{"formula": "Cl2 Pt1 Se2", "sg": "C2/m", "xc": "r²SCAN+rVV10", "calculated monolayer bandgap Eg [eV]": 1.14, "calculated smallest direct gap of the isolated layer [eV]": 1.34, "calculated monolayer band gap with spin-orbit coupling [eV]": 1.13}
{"formula": "ZnCoCr4O8", "sg": "F-43m", "case": "(100) surface, ending in half a plane of Co over Cr2O2", "xc": "r²SCAN+U", "mean surface excess energy per unit area [J/m²]": 1.70, "occupied surface-state energy referenced to the valence band top [eV]": 0.55, "unoccupied surface-state depth (Ec − Ess) [eV]": 0.51, "mean tensile surface stress averaged over in-plane directions [N/m]": 1.5}
{"formula": "LaY2Co2", "sg": "C2/c", "xc": "DFT-r2SCAN", "C11 [GPa]": 47.2, "C12 [GPa]": 39.6, "C13 [GPa]": 20.5, "C22 [GPa]": 61.2, "C23 [GPa]": 40.5, "C33 [GPa]": 81.7}
{"formula": "Al2 In2 N1 P3", "sg": "Cm", "xc": "vdW-DF-cx", "remark": "doubtful: it includes the strain energy of another functional's geometry", "formation enthalpy [eV/atom]": -0.35}
{"formula": "Mo1 O6 Sc1 W1", "sg": "P-31c", "xc": "r²SCAN+U", "rms vibrational amplitude of scandium along a single axis at T = 298 K [Å]": 0.072, "rms vibrational amplitude of tungsten along a single axis at T = 298 K [Å]": 0.055, "rms vibrational amplitude of molybdenum along a single axis at T = 298 K [Å]": 0.054, "rms vibrational amplitude of oxygen along a single axis at T = 298 K [Å]": 0.072}
{"formula": "Ba1 F1 Ga1 O4 Sr2", "sg": "I4/mcm", "case": "F vacancy defect (Vac_F)", "xc": "DD-RSH-CAM", "charge-state transition level (+1/0) referenced to the VBM [eV]": 4.72, "charge-state transition level (+1/0) under the CBM [eV]": 2.71, "charge-state transition level (0/-1) referenced to the VBM [eV]": 6.17, "charge-state transition level (0/-1) under the CBM [eV]": 1.25}
{"formula": "Cl6 In1 K1 Mg1", "sg": "P-31c", "xc": "r²SCAN+rVV10 shifted to the HSE06 gap", "refractive index for 589 nm light polarised normal to the c axis": 1.71, "refractive index along the c axis at 589 nm": 1.69}
{"formula": "BaSrLaWO6", "sg": "P-1", "xc": "r²SCAN+U", "rate of change of the band gap with pressure [meV/GPa]": -5.7, "calculated band gap volume deformation potential [eV]": 0.73, "logarithmic volume derivative of the magnetic moment": 0.43, "bulk modulus under hydrostatic loading [GPa]": 129}